Computed values

1. L21 Ni2TiGa: vdW-DF3-opt2 net moment 0.00 μB per formula unit
2. PbGdAgS3 (No. 12): DFT (r2SCAN) net magnetic moment per formula unit 0.00 μB
3. BaV(PO4)2 (No. 12): r2SCAN+rVV10 magnetic moment 0.00 μB per formula unit
4. rock-salt neptunium arsenide: PBEsol+SOC magnetic moment per formula unit 3.23 μB
5. Mn2IrZn2PtAl2 (No. 115): DFT-PBEsol (remark: another spin order may be lower) net moment per formula unit 6.98 μB
6. Co3Cu (No. 187): RPBE (remark: another spin order may be lower) magnetic moment per formula unit 4.85 μB
7. copper(II) pyrophosphate (No. 14): DFT-PBEsol (remark: another spin order may be lower) magnetic moment per formula unit 2.00 μB
8. Heusler Ni2ZrIn (Fm-3m): DFT (r2SCAN) total spin moment 0.00 μB/formula unit
9. MnFe3Ni8 (Fmmm): WC (remark: another spin order may be lower) magnetic moment 16.20 μB per formula unit
10. BiAlO3 (No. 36): DFT (r2SCAN) magnetic moment 0.00 μB/formula unit
11. Rh7Pt2 (No. 162): DFT (r2SCAN) total magnetic moment 0.00 μB per formula unit
12. BaCo2(PO4)2 (No. 147): r2SCAN+U total spin moment 0.00 μB/formula unit